A dilute solid solution of arsenic in Co₂CaGe₂ in I4/mmm was studied in r2SCAN meta-GGA (remark: it replaces Ge; with a chemical potential of -0.48 eV for the replaced atom), where its solution energy E_sol (elemental solute reference) equals -1.02 eV.